Calculated properties

Formula	Symmetry	Functional	Result
orthorhombic CdAs₂	Pna2₁	DFT-r2SCAN	lowest optical phonon at the zone centre (negative if imaginary) 41.22 cm⁻¹; mean linear thermal expansion coefficient at 300 K 6.984 10⁻⁶/K; mean Grüneisen parameter at 300 K 0.739; heat capacity at constant pressure at 300 K 71.40 J/(mol K); entropy at 298.15 K 115.92 J/(mol K)
trigonal Cu₃MgY₂	P3̄m1	DFT-r2SCAN	energy above hull 54 meV/atom; cohesive energy 3.78 eV/atom; states at Fermi level 0.63 per eV per atom; unenhanced Sommerfeld coefficient 8.88 mJ/(mol K²); density 5.70 g/cm³
hexagonal Pd₆Ca₂Si₃	P6̄2m	DFT-r2SCAN	energy above hull 78 meV/atom; cohesive energy 4.62 eV/atom; states at Fermi level 0.37 per eV per atom; unenhanced Sommerfeld coefficient 9.6 mJ/(mol K²); density 6.89 g/cm³
FeRhPd	I4mm	DFT-r2SCAN	energy above hull 79 meV/atom; cohesive energy 4.84 eV/atom; states at Fermi level 0.57 per eV per atom; unenhanced Sommerfeld coefficient 4.02 mJ/(mol K²); density 10.5 g/cm³